| compound | symmetry | theory | formation energy [eV per atom] | experiment |
|---|---|---|---|---|
| Pd6AgAu3 | P21/m | r2SCAN | -0.06 | - |
| Sr₄Zn₃F₁₄ | P6̄2m, No. 189 | r2SCAN | -3.53 | - |
| CaAu₂In | Fm3̄m, No. 225 | r2SCAN+rVV10 | -0.63 | - |
| Ca₂VWO₆ | P2₁/c, No. 14 | r2SCAN | -2.90 | - |
| V4CrOs | Cmmm | r2SCAN | -0.27 | - |
| K₃Tl₂InO₆ | C2/m, No. 12 | r2SCAN | -1.39 | - |
| Ca₇Pd₃ | P6₃mc, No. 186 | r2SCAN | -0.48 | - |
| CrO₂ | Pnma, No. 62 | r2SCAN+U+rVV10 | -2.00 | CrO2 (TiO2 type): formation enthalpy = -598 kJ/mol |